{"compound": "Cs2RbPdO2", "space_group": "Pnnm", "method": "r2SCAN+rVV10", "energy above the convex hull [meV atom⁻¹]": 77, "cohesion energy [eV atom⁻¹]": 3.10, "calculated density [g/cm^3]": 5.09}
{"compound": "Fe2RhAl4", "space_group": "P2/m", "method": "r2SCAN", "shear modulus G [GPa]": 82.8, "tensile modulus [GPa]": 206, "Poisson's ratio": 0.24, "calculated density [g/cm^3]": 5.42, "bulk modulus of elasticity [GPa]": 132, "universal elastic anisotropy index": 0.41}
{"compound": "AgAlSiS4", "space_group": "I-4", "method": "r2SCAN", "remark": "signs depend on the cell's orientation", "r41 [pm/V]": 2.61, "r63 [pm/V]": 1.99, "r13 [pm/V]": -0.37, "r51 [pm/V]": -0.12}
{"compound": "MgNiRhAl", "space_group": "F-43m", "method": "r2SCAN", "lightness (L*)": 78, "colour parameter a*": 2, "color parameter b*": 6, "C* value in CIELAB color space": 6}
{"compound": "CaScGa2Al2", "space_group": "P-3m1", "method": "r2SCAN", "spectral reflectance R(λ) at 450 nm [%]": 53, "spectral reflectance R(λ) at 550 nm [%]": 51, "spectral reflectance R(λ) at 633 nm [%]": 56, "spectral reflectance R(λ) at 650 nm [%]": 57}
{"compound": "BaIrCl6", "space_group": "C2/c", "method": "r2SCAN+rVV10", "heat of formation [eV atom⁻¹]": -1.57}
{"compound": "Th2IrBr2", "space_group": "R-3m", "method": "r2SCAN+rVV10", "calculated electronic band gap E_g with SOC included [eV]": 0.00}
{"compound": "Mo2CuAl", "space_group": "I4/mmm", "method": "HSE06", "remark": "doubtful: it includes the strain energy of another functional's geometry", "heat of formation [eV atom⁻¹]": 0.02}
{"compound": "C20H28CuN10O8", "space_group": "P-1", "method": "r2SCAN+rVV10 shifted to the HSE06 gap", "direct absorption onset at α = 1 μm⁻¹ [eV]": 5.75, "calculated optical absorption onset relative to E_g [eV]": 1.50, "direct absorption onset at α = 10 μm⁻¹ [eV]": 6.09, "direct absorption coefficient at 589 nm [per μm]": 0.00, "limiting efficiency of a 0.5-micrometre-thick solar cell based on the direct absorption spectrum [%]": 0.0}
{"compound": "ZrCu3Ga", "space_group": "P2_1/m", "method": "r2SCAN", "Zr-site V_zz [×10²¹ V/m²]": -2.85, "EFG asymmetry (Zr)": 0.40, "size of the Zr NMR quadrupolar coupling C_Q [MHz]": 12.1, "highest nuclear quadrupole resonance frequency of zirconium [MHz]": 3.53, "Ga-site V_zz [×10²¹ V/m²]": -4.38, "EFG asymmetry (Ga)": 0.84}
{"compound": "As2Te2S", "space_group": "R-3m", "system": "electrons as charge carriers", "method": "r2SCAN with spin–orbit coupling", "remark": "The undoped crystal's own electrons and holes change the coefficient by 10 μV/K or more up to 10¹⁸ per cm³ at 600 K and up to 10¹⁹ at 900 K, and the second set's often at heavier doping and lower temperature too. Those values hang on the gap, and on giving electrons and holes the same relaxation time. r2SCAN usually makes a gap too narrow. HSE06 gives these bands a gap of 0.81 eV", "maximum S²σ/τ at 300 K for abs(S) ≥ 100 μV/K [×10¹⁰ W/(m K² s)]": 6.7}
{"compound": "BaPdGa", "space_group": "P2_13", "method": "r2SCAN", "real part of the dielectric function at 633 nm": 2.5, "absorptive part ε_2 of the complex permittivity for 633 nm light": 21}